Calculated properties

an independent-particle absorption spectrum (r2SCAN+D4, shifted to HSE06's gap) run on LuSBr [Pmmn], gap: HSE06, wavelength: 589, thickness: 500 finished: computed height of the onset of absorption above the band gap = 0.65 eV, spread of the onset of absorption between polarisations = 0.13 eV, absorption coefficient at 589 nm = 0.00 per μm, limiting solar efficiency of a film 500 nm thick = 0.0 %, refractive index at 589 nm = 2.19, birefringence at 589 nm = 0.146
an independent-particle absorption spectrum (r2SCAN, shifted to HSE06's gap) run on ZrSiO4 [I41/amd], gap: HSE06, wavelength: 193, thickness: 500 finished: computed height of the onset of absorption above the band gap = 0.32 eV, spread of the onset of absorption between polarisations = 0.01 eV, absorption coefficient at 193 nm = 0.00 per μm, limiting solar efficiency of a film 500 nm thick = 0.0 %, refractive index at 193 nm = 2.36, birefringence at 193 nm = 0.015; vs experiment: refractive index 1.95 (zircon, at 589 nm), size of the birefringence 0.055 (zircon, single crystal, visible)
an independent-particle absorption spectrum (r2SCAN+D4, shifted to HSE06's gap) run on monoclinic Y7Te8I5 [Cm], gap: HSE06, wavelength: 589, thickness: 500 finished: computed height of the onset of absorption above the band gap = 0.58 eV, spread of the onset of absorption between polarisations = 0.77 eV, absorption coefficient at 589 nm = 0.85 per μm, limiting solar efficiency of a film 500 nm thick = 18.1 %
an independent-particle absorption spectrum (r2SCAN, shifted to HSE06's gap) run on Hg2CdO2 [C2/m], gap: HSE06, wavelength: 589, thickness: 500 finished: computed height of the onset of absorption above the band gap = 0.56 eV, spread of the onset of absorption between polarisations = 0.12 eV, absorption coefficient at 589 nm = 0.34 per μm, limiting solar efficiency of a film 500 nm thick = 14.4 %, refractive index at 589 nm = 3.03, birefringence at 589 nm = 0.796
an independent-particle absorption spectrum (r2SCAN, shifted to G0W0's gap) run on monoclinic Li4ZrTiO6 [C2], gap: G0W0, wavelength: 589, thickness: 500 finished: computed height of the onset of absorption above the band gap = 0.39 eV, refractive index at 589 nm = 2.00, birefringence at 589 nm = 0.083
an independent-particle absorption spectrum (r2SCAN, shifted to HSE06's gap) run on trigonal Li3S2 [P-3m1], gap: HSE06, wavelength: 350, thickness: 500 finished: computed height of the onset of absorption above the band gap = 1.33 eV, refractive index at 350 nm = 2.15, birefringence at 350 nm = 0.395
an independent-particle absorption spectrum (r2SCAN, shifted to HSE06's gap) run on orthorhombic MgIn2SiP4 [Pmn21], gap: HSE06, wavelength: 589, thickness: 500 finished: computed height of the onset of absorption above the band gap = 0.13 eV, spread of the onset of absorption between polarisations = 0.12 eV, absorption coefficient at 589 nm = 0.00 per μm, limiting solar efficiency of a film 500 nm thick = 11.3 %, refractive index at 589 nm = 3.18, birefringence at 589 nm = 0.077
an independent-particle absorption spectrum (r2SCAN+rVV10, shifted to G0W0's gap) run on orthorhombic AlOI [Pca21], gap: G0W0, wavelength: 230, thickness: 500 finished: computed height of the onset of absorption above the band gap = 0.33 eV, spread of the onset of absorption between polarisations = 0.80 eV, absorption coefficient at 230 nm = 2.57 per μm, limiting solar efficiency of a film 500 nm thick = 0.0 %, refractive index at 230 nm = 2.09, birefringence at 230 nm = 0.342
an independent-particle absorption spectrum (r2SCAN+rVV10, shifted to HSE06's gap) run on trigonal MgGe2As2S2 [P-3m1], gap: HSE06, wavelength: 589, thickness: 500 finished: computed height of the onset of absorption above the band gap = 0.18 eV, refractive index at 589 nm = 3.33, birefringence at 589 nm = 0.351
an independent-particle absorption spectrum (r2SCAN+rVV10, shifted to G0W0's gap) run on monoclinic HBO2 [P21], gap: G0W0, wavelength: 157, thickness: 500 finished: computed height of the onset of absorption above the band gap = 0.34 eV, refractive index at 157 nm = 1.70, birefringence at 157 nm = 0.088; vs experiment: HBO2 (I, cubic, P-43n): refractive index 1.619
an independent-particle absorption spectrum (r2SCAN+rVV10, shifted to HSE06's gap) run on Cs2AgSbCl6 double perovskite, gap: HSE06, wavelength: 589, thickness: 500 finished: computed height of the onset of absorption above the band gap = 1.11 eV, spread of the onset of absorption between polarisations = 0.00 eV, absorption coefficient at 589 nm = 0.00 per μm, limiting solar efficiency of a film 500 nm thick = 1.5 %, refractive index at 589 nm = 2.22, birefringence at 589 nm = 0.000
an independent-particle absorption spectrum (r2SCAN+rVV10, shifted to HSE06's gap) run on tetragonal RbBr3 [I4/mcm], gap: HSE06, wavelength: 589, thickness: 500 finished: computed height of the onset of absorption above the band gap = 0.00 eV, spread of the onset of absorption between polarisations = 2.07 eV, absorption coefficient at 589 nm = 0.00 per μm, limiting solar efficiency of a film 500 nm thick = 4.9 %, refractive index at 589 nm = 2.60, birefringence at 589 nm = 1.338